Simulation summary

| Compound | Symmetry | Theory | Bulk modulus [GPa] |
|---|---|---|---|
| La4GeTe3 | Cmmm | r2SCAN+rVV10 | 59 |